## orthorhombic RuWV₄ (Cmmm, No. 65), under biaxial strain of -2% in the (001) plane
DFT-r2SCAN results
distance from W to its farthest first-shell neighbor: 2.621 Å
relative change in the (001) interplanar spacing: 1.828 %